compound  symmetry  system  method  remark  result
SnAg4Sr2Ge3  No. 115  -  DFT-r2SCAN  -  PDOS(E_F) of strontium 4d orbitals per eV per atom of Sr 0.33; PDOS(E_F) of silver 4d orbitals per eV per atom of Ag 0.092; PDOS(E_F) of tin 5s orbitals per eV per atom of Sn 0.071; PDOS(E_F) of tin 5p orbitals per eV per atom of Sn 0.42; PDOS(E_F) of germanium 4s orbitals per eV per atom of Ge 0.045; PDOS(E_F) of germanium 4p orbitals per eV per atom of Ge 0.62
beta-NiB4O7  -  T = 300 K  r2SCAN+U  -  lattice thermal conductivity 36 W/m-K; isotope-pure lattice thermal conductivity (LTC) 37 W/m-K; lattice thermal conductivity κ_L for 100 nm grains 16 W/m-K; lattice thermal diffusivity 13 mm²/s; C_V 2.76 MJ/(m³ K); mode-heat-capacity-weighted average anharmonic linewidth as a percentage of frequency 0.58
cubic YSe (100)/tetragonal PbTiO3 (100)  -  -  r2SCAN+rVV10 with HSE06 band edges  this method failed a lab check: a barrier's change between two metals on one substrate  n-type Schottky barrier 0.03 eV; p-type Schottky barrier 2.83 eV
GaNa3B4O9  No. 11  T = 300 K  DFT-r2SCAN  -  phonon frequency below which 50% of the heat is carried for a grain size of 100 nm 66 cm-1; phonon frequency below which 90% of the heat is carried for a grain size of 100 nm 166 cm-1